DFT results

Formula	Space group	Theory	Result
Sr2BaCs3Cl9	P-3m1, No. 164	r²SCAN+rVV10	⟨q_Bader⟩(Cs) 0.90 e; ⟨q_Bader⟩(Ba) 1.60 e; ⟨q_Bader⟩(Sr) 1.61 e; ⟨q_Bader⟩(Cl) -0.83 e
Zr4InAl	C2/m	DFT (r2SCAN)	⟨q_Bader⟩(Zr) 0.52 e; ⟨q_Bader⟩(In) -1.10 e; ⟨q_Bader⟩(Al) -0.97 e
In5MnHf	P4/mmm, No. 123	DFT (r2SCAN)	⟨q_Bader⟩(Hf) 1.18 e; ⟨q_Bader⟩(Mn) 0.28 e; ⟨q_Bader⟩(In) -0.29 e
Mo2Y2Ge2C	C2/m, No. 12	DFT (r2SCAN)	⟨q_Bader⟩(Y) 1.72 e; ⟨q_Bader⟩(Mo) 0.31 e; ⟨q_Bader⟩(Ge) -1.15 e; ⟨q_Bader⟩(C) -1.76 e
Ga2CuSe3Cl	Cm, No. 8	r²SCAN+rVV10	⟨q_Bader⟩(Cu) 0.47 e; ⟨q_Bader⟩(Ga) 1.13 e; ⟨q_Bader⟩(Se) -0.71 e; ⟨q_Bader⟩(Cl) -0.60 e
BaSr2Ca	Pmm2	DFT (r2SCAN)	⟨q_Bader⟩(Ba) 0.49 e; ⟨q_Bader⟩(Sr) 0.25 e; ⟨q_Bader⟩(Ca) -0.99 e
Sn6IrY2	Cmmm, No. 65	DFT (r2SCAN)	⟨q_Bader⟩(Y) 1.56 e; ⟨q_Bader⟩(Ir) -1.35 e; ⟨q_Bader⟩(Sn) -0.30 e
Au3MnLa2Ge4	P-4m2, No. 115	DFT (r2SCAN)	⟨q_Bader⟩(La) 1.63 e; ⟨q_Bader⟩(Mn) 0.60 e; ⟨q_Bader⟩(Au) -1.02 e; ⟨q_Bader⟩(Ge) -0.20 e
TlH2AsO4	I-42d	DFT (r2SCAN)	⟨q_Bader⟩(Tl) 0.86 e; ⟨q_Bader⟩(H) 0.66 e; ⟨q_Bader⟩(As) 2.82 e; ⟨q_Bader⟩(O) -1.25 e
CdCeRbS3	Cmcm, No. 63	r²SCAN+rVV10	⟨q_Bader⟩(Rb) 0.84 e; ⟨q_Bader⟩(Ce) 1.87 e; ⟨q_Bader⟩(Cd) 0.77 e; ⟨q_Bader⟩(S) -1.16 e
RbLiTiS3	C2/c	DFT (r2SCAN)	⟨q_Bader⟩(Rb) 0.83 e; ⟨q_Bader⟩(Li) 0.90 e; ⟨q_Bader⟩(Ti) 1.84 e; ⟨q_Bader⟩(S) -1.19 e
Ag2ICl	I-42d, No. 122	r²SCAN+rVV10	⟨q_Bader⟩(Ag) 0.46 e; ⟨q_Bader⟩(I) -0.33 e; ⟨q_Bader⟩(Cl) -0.59 e
FrCmTe4	P4/nbm, No. 125	r²SCAN+rVV10	⟨q_Bader⟩(Fr) 0.78 e; mean net Bader charge per curium atom 1.61 e; ⟨q_Bader⟩(Te) -0.60 e
C6H8N2O	P21/c, No. 14	r²SCAN+rVV10	⟨q_Bader⟩(C) 0.50 e; ⟨q_Bader⟩(H) 0.11 e; ⟨q_Bader⟩(O) -1.25 e; ⟨q_Bader⟩(N) -1.33 e
CrCs2Cl5	P4/mmm, No. 123	r²SCAN+U+rVV10	⟨q_Bader⟩(Cs) 0.88 e; ⟨q_Bader⟩(Cr) 1.68 e; ⟨q_Bader⟩(Cl) -0.69 e
In6CaTe10	C2, No. 5	r²SCAN+rVV10	⟨q_Bader⟩(Ca) 1.49 e; ⟨q_Bader⟩(In) 0.79 e; ⟨q_Bader⟩(Te) -0.63 e
Ta2Sn2Pb4O13	Imm2, No. 44	DFT (r2SCAN)	⟨q_Bader⟩(Pb) 1.40 e; ⟨q_Bader⟩(Sn) 2.61 e; ⟨q_Bader⟩(Ta) 3.05 e; ⟨q_Bader⟩(O) -1.30 e
BaCu3Pd4O12	Im-3	r²SCAN+U	⟨q_Bader⟩(Ba) 1.57 e; ⟨q_Bader⟩(Cu) 1.26 e; ⟨q_Bader⟩(Pd) 1.48 e; ⟨q_Bader⟩(O) -0.94 e
GeP	R-3m, No. 166	r²SCAN+rVV10	⟨q_Bader⟩(Ge) 0.52 e; ⟨q_Bader⟩(P) -0.52 e
SnFe2Br6Cl2	P-3, No. 147	r²SCAN+U+rVV10	⟨q_Bader⟩(Fe) 1.47 e; ⟨q_Bader⟩(Sn) 1.25 e; ⟨q_Bader⟩(Br) -0.52 e; ⟨q_Bader⟩(Cl) -0.52 e
GaPt3Pd2	C2/m, No. 12	DFT (r2SCAN)	⟨q_Bader⟩(Pd) 0.01 e; ⟨q_Bader⟩(Pt) -0.29 e; ⟨q_Bader⟩(Ga) 0.87 e
Au3Sc2	I4/mmm, No. 139	DFT (r2SCAN)	⟨q_Bader⟩(Sc) 1.68 e; ⟨q_Bader⟩(Au) -1.12 e
Cu7P12S9Cl7	P63mc, No. 186	DFT (r2SCAN)	⟨q_Bader⟩(Cu) 0.57 e; ⟨q_Bader⟩(P) 0.50 e; ⟨q_Bader⟩(S) -0.61 e; ⟨q_Bader⟩(Cl) -0.64 e
SnCu6Si	Pmm2, No. 25	DFT (r2SCAN)	⟨q_Bader⟩(Cu) -0.04 e; ⟨q_Bader⟩(Sn) 0.26 e; ⟨q_Bader⟩(Si) -0.02 e
Pr2O2(CN2)	P-3m1	DFT (r2SCAN)	⟨q_Bader⟩(Pr) 2.20 e; ⟨q_Bader⟩(C) 1.73 e; ⟨q_Bader⟩(O) -1.41 e; ⟨q_Bader⟩(N) -1.65 e
ScAcTl2Te4	P2/m, No. 10	r²SCAN+rVV10	⟨q_Bader⟩(Tl) 0.49 e; ⟨q_Bader⟩(Sc) 1.71 e; ⟨q_Bader⟩(Ac) 1.86 e; ⟨q_Bader⟩(Te) -1.14 e
Y3TiFe8	R3m	DFT (r2SCAN)	⟨q_Bader⟩(Y) 1.42 e; ⟨q_Bader⟩(Ti) 1.06 e; ⟨q_Bader⟩(Fe) -0.66 e
NiCaRb2F6	Fm-3m, No. 225	r²SCAN+U	⟨q_Bader⟩(Rb) 0.90 e; ⟨q_Bader⟩(Ca) 1.66 e; ⟨q_Bader⟩(Ni) 1.49 e; ⟨q_Bader⟩(F) -0.83 e
C8H20N10Ni	P21/c, No. 14	r²SCAN+rVV10	⟨q_Bader⟩(Ni) 0.96 e; ⟨q_Bader⟩(C) 0.99 e; ⟨q_Bader⟩(N) -1.28 e; ⟨q_Bader⟩(H) 0.19 e
C16H16Cl2N4O6	P-1, No. 2	r²SCAN+rVV10	⟨q_Bader⟩(C) 0.51 e; ⟨q_Bader⟩(H) 0.37 e; ⟨q_Bader⟩(O) -1.24 e; ⟨q_Bader⟩(N) -1.29 e; ⟨q_Bader⟩(Cl) -0.75 e
V2Ni9Pt	P4/mmm	DFT (r2SCAN)	⟨q_Bader⟩(V) 1.16 e; ⟨q_Bader⟩(Ni) -0.18 e; ⟨q_Bader⟩(Pt) -0.68 e
BaNiAl4	Pmma	DFT (r2SCAN)	⟨q_Bader⟩(Ba) 1.12 e; ⟨q_Bader⟩(Ni) -3.92 e; ⟨q_Bader⟩(Al) 0.70 e